## Na<sub>3</sub>Tl<sub>2</sub>RuO<sub>6</sub> [No. 12]
r²SCAN results
Fermi-level density of states: 0.21 per eV per atom

## Cu<sub>6</sub>ZnIn [No. 187]
r²SCAN results
Fermi-level density of states: 0.28 per eV per atom

## tetragonal ZnIr₅Sc₂B₂ [P4/mbm]
r²SCAN results
Fermi-level density of states: 0.30 per eV per atom

## La<sub>4</sub>Ir [No. 141]
r²SCAN results
Fermi-level density of states: 0.94 per eV per atom